Within N12, orthorhombic Ni$_{3}$GeS$_{4}$ (Pmm2) is found to have a unit-cell volume of 131.0 Å³ and a number of atoms in the cell of 8.
monoclinic NaPuO(PO$_{4}$) (C2/c) was studied in r2SCAN meta-GGA, where its unit cell volume (32 atoms) equals 462.7 Å³.
rhombohedral Ti$_{2}$CO (R-3m) was studied in MACE-MPA-0 (machine-learned potential), where its conventional cell volume (hexagonal axes, Z = 3) equals 121.4 Å³.
Within r2SCAN meta-GGA, orthorhombic CaLuRu$_{2}$B$_{4}$ (Pmn2$_{1}$) is found to have a cell volume V of 193.3 Å³ and a number of formula units Z of 2.
Within r2SCAN meta-GGA, Zr3Pd6In (P4/mmm) is found to have a unit cell volume of 175.6 Å³, a number of formula units Z of 1 and a volume per atom of 17.56 Å³.
monoclinic AgGa$_{2}$S$_{3}$Br (Cm) was studied in r2SCAN meta-GGA, where its conventional cell volume (14 atoms) equals 334.3 Å³ and its volume per atom equals 23.88 Å³.
Within r2SCAN meta-GGA, cubic CaZn$_{2}$In (Fm-3m) is found to have a cell volume V of 324.1 Å³ and a number of formula units Z of 4.
Within r2SCAN meta-GGA, Zr2Re3Zn (P63/mmc) is found to have a cell volume V (Z = 2) of 204.1 Å³.